Calculated properties

Task: estimate the DFT-PBE result for Cl1 F2 Mn2 N1 [No. 47] (remark: not the ground state).
Answer: magnetic moment per formula unit 6.74 μB

Q: What does DFT-PBEsol give for PbBeGeO4 [Cc]?
A: The magnetic moment per formula unit is 0.00 μB.

Q: What does DFT-r2SCAN give for K2 Se4 Sn1 Zn1 [No. 82]?
A: The magnetic moment per formula unit is 0.00 μB.

Q: What does r2SCAN+rVV10 give for Eu6In2NH [Fm-3m]?
A: The magnetic moment per formula unit is 0.00 μB.

Q: What does TM give for Co3 Nb1 [No. 59] (remark: another spin order may be lower)?
A: The magnetic moment per formula unit is 1.80 μB.

Q: What does r2SCAN+rVV10 give for Ac1 B1 N2 [No. 167]?
A: The magnetic moment per formula unit is 0.00 μB.

Task: estimate the DFT-r2SCAN result for LiB<sub>5</sub>CH<sub>5</sub> [No. 2].
Answer: magnetic moment per formula unit 0.00 μB

Q: What does DFT-r2SCAN give for Pt2 Sn1 Te3 [No. 12]?
A: The magnetic moment per formula unit is 0.00 μB.

Task: estimate the LDA+SOC result for PbIrF6 [R-3].
Answer: magnetic moment per formula unit 0.36 μB

Q: What does vdW-DF-cx give for 1T-platinum(IV) selenide [No. 164]?
A: The magnetic moment per formula unit is 0.00 μB.

Task: estimate the r2SCAN+U+rVV10 result for pyroxene SrMnGe<sub>2</sub>O<sub>6</sub>.
Answer: magnetic moment per formula unit 0.00 μB

Q: What does DFT-HSE06 give for Al4 Hg1 Mn1 Se8 [No. 216] (remark: not the ground state)?
A: The magnetic moment per formula unit is 5.00 μB.